First-principles data

crystal  space group  theory  compression modulus [GPa]
C10H6N2O2  P-1  r2SCAN+rVV10  14
Nb6MoIr  Amm2  r2SCAN meta-GGA  215
CoAgCu6  Pmm2  EAM (force field)  120
intermetallic ScZrCu2  P4/mmm  r2SCAN meta-GGA  108
ordered Mg0.25Cd0.5Zn0.25O  Imma  r2SCAN+rVV10  166
intermetallic IrPd8  I4/mmm  r2SCAN meta-GGA  196
intermetallic Fe6NiPt  Cmmm  r2SCAN meta-GGA  191
rhodium cobalt antimonide Rh2CoSb  I4/mmm  r2SCAN meta-GGA  201